* monoclinic O5V2 in No. 9, point defect C_O, Wyckoff site 4a, x = 0.39, y = 0.24, z = 0.61: r²SCAN with HSE06 band edges (remark: further charges may be stable) zero-phonon line for hole capture in charge state +3 2.19 eV, lattice relaxation energy for hole capture by the +3 charge state 0.91 eV, average vibrational quantum for hole capture by a center of charge +3 102 meV, S (Huang–Rhys, lower bound) for h⁺ capture at q = +3 8.9, classical barrier for nonradiative hole capture in charge state +3 0.45 eV, PL peak position for radiative hole capture by the +3 charge state 1.28 eV
* CaAg7Al5 in Imm2: r²SCAN hyperbolic window width ΔE 0.00 eV, chroma in the L*a*b* color space 0.0, L* 85, color coordinate a* 0.00, b* (yellowness/blueness) 0.0, smallest principal plasma frequency ħω_p 3.75 eV